{"compound": "orthorhombic B1 Co1", "space_group": "Pnma, no. 62", "method": "B3LYP", "m_spin(Co) [Bohr magnetons]": 0.00}